First-principles data

Formula  Symmetry  Theory  Onset of direct absorption at 1 per μm [eV]  Computed onset above band gap [eV]  Onset of direct absorption at 10 per μm [eV]  Direct absorption at 589 nm [per μm]  Efficiency of an ideal solar cell 0.5 μm thick by direct absorption [%]
AlCrF6  R-3  r2SCAN+U shifted to the HSE06 gap  5.84  0.22  8.13  0.00  0.0
Fr₃PdH₅  P4/mbm  r2SCAN shifted to the HSE06 gap  3.60  0.76  3.94  0.00  1.5
BaMg2ZnSe4  Cmcm  r2SCAN+rVV10 shifted to the HSE06 gap  3.15  0.47  3.91  0.00  2.7
Te₂O₃F₃  R3̄  r2SCAN+rVV10 shifted to the HSE06 gap  3.88  0.11  4.10  0.00  0.1
Na₂CoAgH₆  P3̄m1  r2SCAN shifted to the HSE06 gap  3.21  0.44  4.09  0.00  2.6
KTeF₅  Pbcm  r2SCAN shifted to the HSE06 gap  7.18  0.30  7.26  0.00  0.0
NbPCl10  P-1  r2SCAN+rVV10 shifted to the HSE06 gap  3.54  0.17  3.71  0.00  1.1
CdSb₂F₁₂  P1̄  r2SCAN+rVV10 shifted to the HSE06 gap  6.72  0.19  7.46  0.00  0.0